First-principles data

1. AuAlSnS₄ (I4̄, tetragonal): DFT-HSE06 cell volume V (14 atoms) 333.5 Å³
2. Cu₄In₃ (I4/mmm, tetragonal): SOGGA11 cell volume V (14 atoms) 248.7 Å³
3. Li₃Co₃Te₂O₁₂ (P1̄, triclinic): r²SCAN+rVV10 cell volume V 192.0 Å³, number of formula units Z 1
4. beta-CdH₂O₂: PBE+D3(BJ) cell volume V (Z = 1) 50.31 Å³, volume per atom 10.06 Å³
5. SrPdCr2O8 (P-3): DFT-r2SCAN cell volume V 174.2 Å³, number of atoms in the cell 12, volume per atom 14.52 Å³
6. La₂RhPt₃Si₄ (P4̄m2, tetragonal): DFT-PBEsol cell volume V 176.5 Å³, number of formula units Z 1, volume per atom 17.65 Å³
7. Ga₃Al₂N₄P (Cm, monoclinic): DFT-PBEsol cell volume V 247.7 Å³, number of formula units Z 2, volume per atom 12.38 Å³
8. Li₃MoO₄ (P1̄, triclinic): DFT-r2SCAN cell volume V 143.5 Å³, number of atoms in the cell 16
9. Mg5VO6 (C2/m): DFT-HSE06 cell volume V (24 atoms) 226.1 Å³
10. Ba8Sr23RhO32 (Pmmm): PBE0 cell volume V (64 atoms) 1154 Å³
11. C₇H₁₃BF₃N (P2₁/m, monoclinic): r²SCAN+rVV10 cell volume V 382.0 Å³, number of formula units Z 2
12. TiCoPtCu (Pmmm): DFT-r2SCAN cell volume V 52.00 Å³, number of atoms in the cell 4
13. C₇Si (P3m1, trigonal): DFT-r2SCAN cell volume V 54.49 Å³, number of formula units Z 1
14. MoPt₂ (I4/mmm, tetragonal): DFT-PBEsol cell volume V 89.72 Å³, number of atoms in the cell 6
15. CsYIr4Ge2Si2 (P4/mmm): DFT-r2SCAN cell volume V (Z = 1) 207.4 Å³
16. iridium trisilicide (IrSi₃) (P6₃mc, hexagonal): DFT-HSE06 cell volume V 122.6 Å³, number of atoms in the cell 8, volume per atom 15.33 Å³
17. Th₄N₄BrCl₃ (I4mm, tetragonal): DFT-PBEsol cell volume V 461.1 Å³, number of formula units Z 2
18. Ti₃Ru₃Pt₂ (P2/m, monoclinic): DFT-r2SCAN cell volume V (Z = 2) 235.5 Å³, volume per atom 14.72 Å³
19. CsAg (Pm-3m): SCAN cell volume V 85.67 Å³, number of formula units Z 1
20. Pb₂TeS (P4/mmm, tetragonal): DFT-r2SCAN cell volume V 124.4 Å³, number of formula units Z 1
21. mercuric chloride (HgCl₂) (Pnma, orthorhombic): MACE-MPA-0 (a learned potential that was trained on PBE), at its own relaxed structure and not DFT's cell volume V 404.3 Å³, number of formula units Z 4, volume per atom 33.69 Å³
22. KV₃O₆ (P1̄, triclinic): r²SCAN+U cell volume V (Z = 1) 143.0 Å³
23. BaHSeBr (P6₃mc, hexagonal): DFT-PBEsol cell volume V (Z = 2) 234.9 Å³
24. Au₂O₃Br (R3̄m, rhombohedral): WC cell volume V (hexagonal axes) 589.8 Å³, number of atoms in the cell 36